| formula | symmetry | case | theory | remark | result |
|---|---|---|---|---|---|
| SrCePd2Sn4 | Amm2 | - | r²SCAN | - | avg. Bader charge (Sr) 1.40 e; avg. Bader charge (Ce) 1.52 e; avg. Bader charge (Pd) -1.01 e; avg. Bader charge (Sn) -0.23 e |
| NaCl-type CsF | - | - | r²SCAN | - | average second-order on-site IFC of Cs atoms 34 N/m; average second-order on-site IFC of F atoms 27 N/m |
| Mg$_2$MoGa$_3$ | Cmcm | - | r²SCAN | - | unscreened Drude plasma energy 3.74 eV; minimum principal-axis bare plasma energy ħω_p,min 3.42 eV; lowest plasmon frequency 15.10 eV; solar absorptance of an opaque sample 52 %; luminous transmittance T$_{lum}$ for a 10 nm thin film 24 %; hyperbolic bandwidth 0.00 eV |
| β-Ga$_2$O$_3$ | - | C–H defect pair (C$_{\mathrm{O}}$–H$_{\mathrm{i}}$) | HSE06 | - | E$_b$ (C$_{\mathrm{O}}^{0}$ + H$_{\mathrm{i}}^{+}$ → (C$_{\mathrm{O}}$–H$_{\mathrm{i}}$)$^{+}$, isolated defects minus complex) 0.11 eV; E$_b$ (C$_{\mathrm{O}}^{2-}$ + H$_{\mathrm{i}}^{+}$ → (C$_{\mathrm{O}}$–H$_{\mathrm{i}}$)$^{-}$, isolated defects minus complex) 2.52 eV |
| YRhB$_2$O$_6$ | C2/c | - | HSE06 | - | theoretical E$_{gap}$ 3.84 eV |
| LaZnInSe3 | Cmcm | - | r2SCAN+rVV10 | - | E above hull 115 meV atom⁻¹; energy of cohesion 4.03 eV per atom; calculated density 5.43 g cm⁻³ |
| Cs$_3$AuGe$_4$ | Pmmn | temperature: 300 K | r²SCAN | - | median speed of heat-carrying phonons along the lowest-κ direction 0.77 km s⁻¹; median lifetime of heat-carrying phonons along the direction of lowest thermal conductivity 11 ps |
| NaErO$_2$ | C2/c | - | r²SCAN | - | rms vibrational amplitude of sodium along a single axis at T = 298 K 0.107 Å; rms vibrational amplitude of erbium along a single axis at T = 298 K 0.063 Å; rms vibrational amplitude of oxygen along a single axis at T = 298 K 0.075 Å |
| Ba2CaSnSe4 | P2/m | - | r2SCAN+rVV10 | - | second-order elastic constant C$_{44}$ 36.1 GPa; second-order elastic constant C$_{55}$ 37.0 GPa; second-order elastic constant C$_{66}$ 26.6 GPa; second-order elastic constant C$_{15}$ -13.7 GPa; second-order elastic constant C$_{25}$ 13.7 GPa; second-order elastic constant C$_{35}$ 1.1 GPa |
| Nd$_8$PaO$_4$(AsO$_4$)$_7$ | P1 | - | r²SCAN | 4f levels left out | theoretical E$_{gap}$ 3.81 eV |
| Ti$_4$Co$_4$Si$_7$ | I4/mmm | - | r2SCAN+DMFT at 600 K with a fixed double counting, paramagnetic | - | DMFT spectral gap in the paramagnetic state 0.0 eV; DFT+DMFT mass enhancement factor 1.18; coefficient of the T-linear electronic heat capacity per formula unit in DMFT 16.8 mJ/(mol K²); largest single-axis instantaneous local moment from dynamical mean-field theory 1.61 Bohr magnetons; largest long-lived local moment along one axis in paramagnetic DMFT 0.10 Bohr magnetons |
| Ta$_2$CoB$_2$ | Immm | - | mBEEF | doubtful: it includes the strain energy of another functional's geometry | formation energy per atom -0.61 eV per atom |
| Nb$_2$Co$_2$InSb | P-4m2 | - | r2SCAN+rVV10 | - | formation energy per atom -0.27 eV per atom |
| Sn$_3$Sb$_4$ | P-43m | neutral Sn interstitial, 28-atom simulation cell, Sb-rich chemical potentials | rev-vdW-DF2 | doubtful: it includes the strain energy of another functional's geometry | defect formation energy 0.59 eV |
| Ta$_4$Re | I4/m | - | PBEsol | - | atomic volume 17.0 Å³ per atom |
| Cs$_2$OsCl$_4$F$_2$ | I4/mmm | - | r2SCAN+rVV10 | - | absolute local spin moment on Os including SOC 0.93 Bohr magnetons |
| 4H-CdBr$_2$ | - | - | r2SCAN+rVV10 | - | zz component of the Cd electric-field-gradient tensor in its principal axis system 0.75 ×10²¹ V/m²; EFG asymmetry parameter η at the Cd site 0.00 |
| SmCuAl | P-62m | - | r²SCAN | - | bare plasma frequency ω$_{pl}$ 3.03 eV; r.m.s. Fermi speed 3.21 ×10⁵ m/s; ρ·λ 19.2 ×10⁻¹⁶ Ω m²; minimum plasma frequency 2.67 eV; max. plasma freq. 3.65 eV; ρ$_{0λ}$ along the best axis 13.2 ×10⁻¹⁶ Ω m² |
| MgCdO$_2$ | R3m | H interstitial | DD-RSH-CAM | - | (+/0) CTL above the VBM 3.40 eV; (+/0) CTL below the CBM 0.06 eV |
| Au$_2$(Se$_2$O$_5$)(SeO$_3$)$_2$ | C2/c | O interstitial, Δμ from equilibrium with the host's decomposition products | r2SCAN with HSE06 band edges | - | formation energy E$_f$ of the defect with charge +2 for a Fermi level at the top of the valence band 0.87 eV; formation energy E$_f$ of the defect with charge +1 for a Fermi level at the top of the valence band 0.73 eV; formation energy E$_f$ of the defect with charge 0 for a Fermi level at the top of the valence band 1.22 eV; formation energy E$_f$ of the defect with charge -1 for a Fermi level at the top of the valence band 4.78 eV; formation energy E$_f$ of the defect with charge -2 for a Fermi level at the top of the valence band 7.07 eV |
| Sr$_2$ScAu$_4$Ga$_3$ | P-4m2 | - | r²SCAN | - | bare plasma frequency ω$_{pl}$ 3.69 eV; r.m.s. Fermi speed 5.10 ×10⁵ m/s; ρ·λ 19.1 ×10⁻¹⁶ Ω m²; minimum plasma frequency 2.54 eV; max. plasma freq. 4.15 eV; ρ$_{0λ}$ along the best axis 15.1 ×10⁻¹⁶ Ω m² |
| Cu$_7$V$_6$O$_{19}$ | P-1 | - | r2SCAN+U | - | G 37.4 GPa; tensile modulus 104 GPa; Poisson ratio 0.39; calculated density 5.20 g cm⁻³; bulk modulus −V(∂P/∂V) 151 GPa; universal anisotropy index A^U 0.74 |
| Y$_2$Ni$_4$Al$_5$ | Fmmm | - | r²SCAN | - | occupation n_4d per Y atom 2.1; E$_F$-referenced center of mass of the occupied Y 4d partial DOS -2.24 eV; occupation n_3d per Ni atom 8.9; E$_F$-referenced center of mass of the occupied Ni 3d partial DOS -2.01 eV; occupation n_3p per Al atom 2.4; E$_F$-referenced center of mass of the occupied Al 3p partial DOS -3.33 eV |
| Li$_3$CrO$_3$H$_3$ | R3 | keeping the Li$_3$MoO$_3$H$_3$ lattice | PBEsol | doubtful | conduction-band effective mass 5.65 m_e |
| MgO(001) with a W(110) overlayer | - | - | r2SCAN+rVV10 | - | interfacial separation 2.53 Å |
| Ba$_2$CuAl | R3m | - | r2SCAN+rVV10 | - | product of resistivity and electron mean free path along the least favourable axis 40.8 ×10⁻¹⁶ Ω m²; current spin polarization 1 % |
| P6/mmm YSi$_2$(10-11)/I-4 BPO$_4$(100) | - | - | r2SCAN+rVV10 with HSE06 band edges | this method failed a lab check: a barrier's change between two metals on one substrate | electron barrier height 1.54 eV; hole barrier height 8.10 eV |
| Sr$_2$Ge | P6$_3$/mmc | - | r²SCAN | - | solar absorptance of an opaque sample 55 %; luminous transmittance T$_{lum}$ for a 10 nm thin film 24 %; hyperbolic bandwidth 0.00 eV; mean imaginary dielectric constant ε₂ due to interband transitions at wavelengths of 800 to 2500 nm 7.3 |
| Mo$_2$CoRh$_3$Cu$_2$ | C222 | - | r²SCAN | - | formation energy per atom -0.03 eV per atom |
| Hf$_3$B$_2$Bi | P6$_3$/mmc | - | r²SCAN | - | avg. Bader charge (Hf) 1.65 e; avg. Bader charge (B) -2.05 e; avg. Bader charge (Bi) -0.86 e |
| LaAgTi$_2$O$_6$ (010) surface | Pc | - | r²SCAN | - | γ$_{surf}$ 1.86 J m-2 |
| SmIr$_3$B$_2$ | P6/mmm | - | r²SCAN | - | EFG asymmetry parameter η at the B site 0.00 |